At the DFT (PBEsol) level, Al$_{2}$Ga$_{3}$InP$_{6}$ (P3m1) shows an aggregate shear-wave velocity V$_{S}$ of 3.467 km s⁻¹ and a Debye temperature (elastic) of 415.9 K.
According to DFT (PBEsol), Al$_{2}$Rh$_{4}$FeIn (P4/mmm) (remark: not the ground state) has an aggregate shear-wave velocity V$_{S}$ of 2.924 km s⁻¹ and a Debye temperature (elastic) of 405.4 K.